{"formula": "Hg3PI3", "sg": "Pm", "xc": "r2SCAN+rVV10", "unit cell volume (Z = 1) [Å³]": 237.5}
{"formula": "Ag4InSn", "sg": "Amm2", "xc": "BEEF-vdW", "unit cell volume (12 atoms) [Å³]": 249.3}
{"formula": "C₅Si₄Sn", "sg": "R3m", "xc": "DFT (PBE)", "unit cell volume (hexagonal axes) [Å³]": 348.2, "number of formula units Z": 3, "volume per atom [Å³]": 11.61}
{"formula": "beta-MoSi₂", "xc": "AM05", "unit cell volume (9 atoms) [Å³]": 118.2}
{"formula": "AsMn₃Te₄", "sg": "I4̄2m", "xc": "PET-OMat-S (machine-learned potential)", "remark": "not the ground state", "unit cell volume (Z = 2) [Å³]": 513.3}
{"formula": "γ-HZr", "xc": "SevenNet-0 (machine-learned potential)", "unit cell volume (4 atoms) [Å³]": 53.00, "volume per atom [Å³]": 13.25}
{"formula": "Ti5Zn4Al", "sg": "P4/mmm", "xc": "r2SCAN meta-GGA", "remark": "doubtful", "unit cell volume [Å³]": 155.2, "number of atoms in the cell": 10, "volume per atom [Å³]": 15.52}
{"formula": "Al₂₄CO₄₈Se₃Sr₁₆", "sg": "F4̄3m", "xc": "r2SCAN meta-GGA", "unit cell volume (368 atoms) [Å³]": 6422}
{"formula": "Hg₄S₃Se", "sg": "Cm", "xc": "r2SCAN+rVV10", "unit cell volume [Å³]": 422.6, "number of formula units Z": 2}
{"formula": "YHfFe2CGe2", "sg": "Cm", "xc": "PET-OMat-S (machine-learned potential)", "unit cell volume [Å³]": 210.7, "number of atoms in the cell": 14}
{"formula": "Na₂Rb₂SSe", "sg": "P4mm", "xc": "PET-OMat-S (machine-learned potential)", "unit cell volume [Å³]": 206.0, "number of formula units Z": 1, "volume per atom [Å³]": 34.34}
{"formula": "intermetallic HfNbRh₆", "sg": "P4/mmm", "xc": "r2SCAN meta-GGA", "unit cell volume (8 atoms) [Å³]": 117.7}
{"formula": "Rh3BiH", "sg": "Pm-3m", "xc": "r2SCAN meta-GGA", "unit cell volume (5 atoms) [Å³]": 66.00}
{"formula": "HfMnFeP₂ (hafnium manganese iron phosphide)", "sg": "F222", "xc": "r2SCAN meta-GGA", "unit cell volume (Z = 4) [Å³]": 253.4}
{"formula": "Rb₂HgSnSe₄ (rubidium mercury tin selenide)", "sg": "I4̄2m", "xc": "DFT-LDA", "unit cell volume [Å³]": 450.6, "number of atoms in the cell": 16}
{"formula": "BaCaTi₂N₄ (barium calcium titanium nitride)", "sg": "P4mm", "xc": "r2SCAN meta-GGA", "unit cell volume [Å³]": 118.1, "number of atoms in the cell": 8}
{"formula": "YTaGe (yttrium tantalum germanide)", "sg": "P4/nmm", "xc": "PET-MAD-S 1.6 (machine-learned potential)", "unit cell volume (Z = 2) [Å³]": 127.8, "volume per atom [Å³]": 21.30}
{"formula": "NaLi₃Mn₂F₁₂ (sodium lithium manganese fluoride)", "sg": "P3̄", "xc": "PBE+U", "unit cell volume [Å³]": 211.3, "number of formula units Z": 1}
{"formula": "YCu₃Te₃ (yttrium copper telluride)", "sg": "R3̄", "xc": "r2SCAN+rVV10", "unit cell volume (hexagonal axes) [Å³]": 985.7, "number of atoms in the cell": 42}
{"formula": "Ba2Y2Si2O", "sg": "I4/mmm", "xc": "r2SCAN meta-GGA", "unit cell volume (Z = 2) [Å³]": 383.1}
{"formula": "Ba₂BrCuO₂", "sg": "R3̄m", "xc": "PBEsol+U", "unit cell volume (hexagonal axes, Z = 3) [Å³]": 451.9}
{"formula": "CIY₂", "sg": "P3̄m1", "xc": "rev-vdW-DF2", "unit cell volume (Z = 2) [Å³]": 201.3}
{"formula": "HgMg₃S₂Se₄Zn₂", "sg": "P1", "xc": "DFT (PBEsol)", "unit cell volume [Å³]": 287.8, "number of atoms in the cell": 12}
{"formula": "GeO₃Sn", "sg": "Amm2", "xc": "DFT (PBEsol)", "unit cell volume [Å³]": 139.1, "number of formula units Z": 2}